First-principles data

[PET-OMAD-S+D3(BJ) (machine-learned potential)] InGa3Se3S [P3m1]: volume of the unit cell (8 atoms) = 185.4 Å³
[DFT (r2SCAN)] Ag2GaAlS4 [No. 82]: unit cell volume = 341.9 Å³, number of atoms in the cell = 16
[DFT (r2SCAN)] Ru2MoAl7Co [No. 8]: volume of the unit cell (Z = 2) = 308.5 Å³
[DFT (r2SCAN)] marcasite-type nickel diantimonide: unit cell volume (Z = 2) = 126.8 Å³
[DFT (r2SCAN)] Zr2V2C3 [C2/m]: unit cell volume = 173.9 Å³, number of formula units Z = 2, volume per atom = 12.42 Å³
[hybrid DFT (HSE06)] ScYPtGa [No. 38]: cell volume (8 atoms) = 169.0 Å³
[PBE+U] InFe3Ga2O9 [No. 63]: unit cell volume = 679.8 Å³, number of atoms in the cell = 60
[PET-OMat-S (machine-learned potential)] C49 TiSi2 [Cmcm]: cell volume V = 172.7 Å³, number of atoms in the cell = 12
[r2SCAN+U] CuAl2O4 [Imma]: unit cell volume = 262.9 Å³, number of formula units Z = 4
[DFT (PBEsol)] Na3Li3CdBr8 [C2/m]: conventional cell volume = 739.6 Å³, number of atoms in the cell = 30, volume per atom = 24.65 Å³
[SevenNet-l3i5+D3(BJ) (machine-learned potential)] C24H10F24N10Rh2 [P-1]: cell volume (Z = 1) = 869.0 Å³, volume per atom = 12.41 Å³
[r2SCAN+rVV10] TiMoS2Te2 [No. 187]: volume of the unit cell (Z = 1) = 133.3 Å³
[DFT (r2SCAN)] Be2AlCN [No. 185]: unit cell volume (30 atoms) = 247.2 Å³
[DFT (PBEsol)] ZrSe2 (zirconium diselenide) [No. 225]: unit cell volume (Z = 4) = 275.0 Å³
[DFT (PBEsol)] Ru2Si3 (ruthenium sesquisilicide) [No. 164]: unit cell volume (Z = 1) = 69.65 Å³
[r2SCAN+rVV10] GaSiO3 [No. 162]: unit cell volume (Z = 2) = 113.7 Å³
[DFT (PBE)] CoPt2CuAl8 [No. 65]: unit cell volume = 402.7 Å³, number of atoms in the cell = 24, volume per atom = 16.78 Å³
[DFT (r2SCAN)] B8 barium oxide: unit cell volume (Z = 2) = 82.09 Å³
[DFT (PBEsol)] PbB2SnO6 [No. 148]: unit-cell volume (hexagonal axes, Z = 3) = 362.7 Å³
[DFT (r2SCAN)] FeRu [No. 123]: volume of the unit cell = 26.08 Å³, number of formula units Z = 1
[DFT-LDA] TiCo2ZnGe2 [No. 164]: unit cell volume (6 atoms) = 76.29 Å³
[SevenNet-l3i5 (machine-learned potential)] AuRhO2 [No. 166]: conventional cell volume (hexagonal axes) = 159.2 Å³, number of formula units Z = 3
[TM] TaZr2CN2 [Imm2]: unit cell volume (Z = 2) = 140.9 Å³
[r2SCAN+U] MnTa(PO4)3 [No. 148]: unit cell volume (hexagonal axes) = 1320 Å³, number of formula units Z = 6, volume per atom = 12.94 Å³